1. Sr3Ag2Mg2P4 (P-3m1): PET-OMAD-S (machine-learned potential) volume of the unit cell (11 atoms) 249.3 Å³, volume per atom 22.66 Å³
2. Mg7PtV8O16 (P-1): HSE06 volume of the unit cell (Z = 1) 313.9 Å³
3. Cu6BiPS8 (F-43m): PET-OMat-S (machine-learned potential) volume of the unit cell (64 atoms) 1226 Å³
4. RhSn2 (I4/mcm): TM volume of the unit cell (Z = 4) 231.9 Å³, volume per atom 19.32 Å³
5. Al2BiSb2 (P3m1): r²SCAN volume of the unit cell (Z = 10) 1548 Å³, volume per atom 30.96 Å³
6. KSb (P2_1/c): MS2 volume of the unit cell 615.8 Å³, number of formula units Z 8
7. silver tetrachloropalladate (Ag2PdCl4) (Cmce): PBE volume of the unit cell 696.1 Å³, number of formula units Z 4
8. BaY2F8 (C2/m): r²SCAN volume of the unit cell (Z = 2) 308.0 Å³
9. tellurium monoiodide (TeI) (R-3m): optB86b-vdW volume of the unit cell (hexagonal axes) 437.3 Å³, number of atoms in the cell 12, volume per atom 36.44 Å³
10. aluminium phosphate (AlPO4) (C2/c): r2SCAN+rVV10 volume of the unit cell 1182 Å³, number of atoms in the cell 96
11. K2MnS2 (Ibam): PBEsol volume of the unit cell 524.4 Å³, number of formula units Z 4
12. Na2SiSe3 (Cmc2_1): r²SCAN volume of the unit cell (Z = 4) 663.6 Å³
13. Ti2Cu3Al (Cmmm): EAM (force field) (remark: doubtful: it relaxed to a cell whose proportions differ from the given one's by over 8%) volume of the unit cell (12 atoms) 176.0 Å³
14. CrIn2SbO8 (Cmmm): SevenNet-0 (machine-learned potential) volume of the unit cell 295.2 Å³, number of atoms in the cell 24
15. Ti3VWSi3 (P6_322): PET-MAD-S 1.6 (machine-learned potential) volume of the unit cell 234.8 Å³, number of formula units Z 2
16. Sn3O2 (Cmme): r2SCAN+rVV10 volume of the unit cell 375.4 Å³, number of atoms in the cell 20, volume per atom 18.77 Å³